DFT results

When NaAgNb₆O₁₆ (space group C2) is calculated with r2SCAN, the mean distance from Ag to its 6 nearest neighbours is 2.429 Å and the mean distance from Na to its 6 nearest neighbours is 2.394 Å.
We ran r²SCAN+rVV10 with HSE06 band edges on substitutional praseodymium on the potassium site (Pr_K) in K₂Mg₂AsP (space group P4mm) (1b position, fractional coordinates 0.5, 0.5, 0.28) and found that its zero phonon line (hole capture at charge +1) is 1.44 eV, its relaxation energy (hole capture at charge +1) is 0.31 eV, its mean phonon energy (hole capture at charge +1) is 24 meV, its lower bound on the Huang Rhys factor (hole capture at charge +1) is 12.6, its classical barrier to nonradiative capture (hole capture at charge +1) is 1.05 eV and its emission peak if radiative (hole capture at charge +1) is 1.14 eV.
We ran r2SCAN on NbPt₄ (space group Imma) and found that its plasma frequency is 3.23 eV, its rms Fermi velocity is 4.07 ×10⁵ m/s, its resistivity times mean free path is 21.2 ×10⁻¹⁶ Ω m², its lowest plasma frequency is 2.78 eV, its highest plasma frequency is 3.73 eV and its resistivity times mean free path along best axis is 18.9 ×10⁻¹⁶ Ω m².
We ran r²SCAN+rVV10 on Tl₃Sc₂UTe₆ (space group C2/m) and found that its electron density of states mass is 2.9 m_e, its effective density of conduction states at 300 K is 1.3e+20 per cm³, its distance to the next conduction band of its spin is 0.02 eV, its hole mass is 6.9 m_e, its hole density of states mass is 6.6 m_e and its effective density of valence states at 300 K is 4.2e+20 per cm³.
When V₆PdSi (space group Pm3̄) is calculated with r2SCAN, the energy of formation is -0.30 eV/atom.
When BaAg₂SiO₄ (space group I222) is calculated with r2SCAN, the bulk over shear modulus is 3.09, the longitudinal sound speed is 4.57 km/s, the transverse sound speed is 2.17 km/s, the mean sound speed is 2.44 km/s, the Debye temperature is 297 K and the minimum lattice thermal conductivity is 0.83 W/(m K).
We ran r²SCAN+U shifted to the HSE06 gap on AcCoNbO₆ (space group C2) and found that its refractive index at long wavelengths is 2.26, its electronic permittivity is 5.13, its refractive index at 589 nm is 2.40, its birefringence at long wavelengths is 0.147, its birefringence at 589 nm is 0.196 and its Abbe number is 11.
We ran HSE06 on NbOF₃ (space group Cmcm) and found that its calculated band gap is 4.04 eV.
When RbCrCl3 (space group P-1) (at 300 K) is calculated with r²SCAN+U+rVV10, the lattice thermal conductivity within one 100 nm grain (a) is 0.92 W/(m K), the lattice thermal conductivity within one 100 nm grain (b) is 0.45 W/(m K) and the lattice thermal conductivity within one 100 nm grain (c) is 0.46 W/(m K).
When Hg₆As₂ICl₂ (space group P1̄) is calculated with r²SCAN+rVV10, the states at the Fermi level per eV per atom of its element (Hg 5d) is 0.005, the states at the Fermi level per eV per atom of its element (As 4s) is 0.013, the states at the Fermi level per eV per atom of its element (As 4p) is 0.085, the states at the Fermi level per eV per atom of its element (I 5p) is 0.021 and the states at the Fermi level per eV per atom of its element (Cl 3p) is 0.005.
When La₃PdPt₃Ga₄ (space group Imm2) is calculated with PBEsol, the mean distance from Pt to its 3 nearest neighbours is 2.523 Å.
We ran r2SCAN on BaNb2As2 (space group I4/mmm) and found that its field gradient Vzz (Ba) is -9.75 ×10²¹ V/m², its field gradient's asymmetry (Ba) is 0.00, its quadrupole coupling size (Ba) is 55.6 MHz, its highest NQR line (Ba) is 27.8 MHz, its field gradient Vzz (Nb) is 6.39 ×10²¹ V/m² and its field gradient's asymmetry (Nb) is 0.00.
We ran HSE06 on a missing oxygen atom (V_O) in Sn(SeO₃)₂ (space group P2₁/c) (Wyck. 4e, frac. coords [0.28, 0.16, 0.2]) and found that its transition level above valence band (-1/-2) is 3.93 eV and its transition level below conduction band (-1/-2) is 1.02 eV.
When YInBr₆ (space group C2) is calculated with r²SCAN+rVV10, the isochoric specific heat at 298 K is 0.283 J/(g K).
When the sulfur–carbon complex (S_O–C_O) in monoclinic HfO₂ is calculated with HSE06 (remark: the host may rearrange around C_O–S_O(+8); C_O–S_O(+8) may not be converged; a level of C_O–S_O may be missing; shallow levels aren't counted), the highest stable charge is 8 e.
When YSc₂N (space group R3̄m) is calculated with PBEsol, the elastic Debye temperature is 368.6 K.
We ran LDA on PbBr₃ (space group C2/m) and found that its volume is 31.2 Å³/atom.
When C₁₅H₁₂N₂O (space group P1̄) is calculated with r²SCAN+rVV10, the calculated least direct gap is 2.73 eV.
When Sc₂Pt₄GeSi (space group Amm2) is calculated with r2SCAN, the mean Bader basin volume (Sc) is 10.3 Å³, the mean Bader basin volume (Pt) is 21.3 Å³, the mean Bader basin volume (Ge) is 13.4 Å³ and the mean Bader basin volume (Si) is 10.6 Å³.
When Sr₃CaMn₂O₈ (space group P4mm) is calculated with r²SCAN+U and HSE06, the elastic constant (C11) is 277 GPa, the elastic constant (C12) is 76.7 GPa, the elastic constant (C13) is 78.6 GPa, the elastic constant (C33) is 259 GPa, the elastic constant (C44) is 74.2 GPa and the elastic constant (C66) is 99.0 GPa.
We ran HSE06 on Ca3Al2N4 (space group C2/c) and found that its calculated band gap is 3.75 eV.
When Sr4Se3S (space group P4/mmm) is calculated with r²SCAN+rVV10 and r²SCAN, the hole Frohlich coupling is 2.20, the hole polaron binding is 63 meV, the hole polaron mass is 1.1 m_e and the mean longitudinal polar phonon is 28 meV.
When TiGe₃N₅ (space group R3m) is calculated with r2SCAN, the density is 5.65 g/cm³, the energy above competing phases is 206 meV/atom, the cohesive energy is 4.83 eV/atom and the states at Fermi level is 0.13 per eV per atom.
When TaO(PO₄) (space group Pnma) is calculated with r2SCAN, the bulk over shear modulus is 2.49, the longitudinal sound speed is 7.24 km/s, the transverse sound speed is 3.70 km/s, the mean sound speed is 4.15 km/s, the Debye temperature is 505 K and the minimum lattice thermal conductivity is 1.4 W/(m K).
We ran r²SCAN+rVV10 on Ca₃CdSe₄ (space group P4/mmm) and found that its electron density of states mass is 0.24 m_e, its effective density of conduction states at 300 K is 3e+18 per cm³, its distance to the next conduction band is 0.83 eV, its hole mass is 0.51 m_e, its hole density of states mass is 2.0 m_e and its effective density of valence states at 300 K is 7.2e+19 per cm³.
We ran r²SCAN+rVV10 on CuAuCl4 (space group C2/c) and found that its electron mass (at 16° from [101]) is 4.0 m_e, its electron mass (at 15° from [10−1]) is 5.6 m_e and its electron mass (along b) is 9.4 m_e.
When MnGaMoO₆ (space group P4₂nm) is calculated with r²SCAN+U, the rms displacement at 298 K (O, c) is 0.061 Å and the rms displacement at 298 K (O, perpendicular to c) is 0.070 Å.
When holes in BaAgF5 (space group P-1) is calculated with HSE06+SOC, the Seebeck coefficient at 900 K (doping 1e+18 per cm³) is 799 μV/K, the Seebeck coefficient at 900 K (doping 1e+19 per cm³) is 601 μV/K, the Seebeck coefficient at 900 K (doping 1e+20 per cm³) is 402 μV/K and the Seebeck coefficient at 900 K (doping 1e+21 per cm³) is 199 μV/K.
We ran r²SCAN+rVV10 on Fm-3m BaF2(110) on Fm-3m K2S(110), fit 2 and found that its work of separation is 0.414 J/m², its shortest distance across is 2.58 Å and its interface dipole is -0.961 eV.
When substitutional carbon on the tin site (C_Sn) in Ta₂RuPtSn₂ (space group I4̄2d) is calculated with HSE06, the transition level above valence band (+1/0) is 0.44 eV, the transition level below conduction band (+1/0) is 1.01 eV, the transition level above valence band (0/-1) is 1.12 eV, the transition level below conduction band (0/-1) is 0.33 eV, the transition level above valence band (-1/-2) is 1.31 eV and the transition level below conduction band (-1/-2) is 0.13 eV.
We ran r²SCAN+rVV10 on cubic iridium (111) with a β-W (111) overlayer and found that its work of separation is 6.26 J/m², its shortest distance across is 2.54 Å and its contact potential is -1.14 eV.
When substitutional cobalt on the zinc site (Co_Zn) in ZnMo₂O₇ (space group P2₁) is calculated with r²SCAN with HSE06 band edges, the zero phonon line (electron capture at charge +1) is 2.97 eV, the relaxation energy (electron capture at charge +1) is 0.79 eV, the mean phonon energy (electron capture at charge +1) is 84 meV, the lower bound on the Huang Rhys factor (electron capture at charge +1) is 9.4, the classical barrier to nonradiative capture (electron capture at charge +1) is 1.49 eV and the emission peak if radiative (electron capture at charge +1) is 2.17 eV.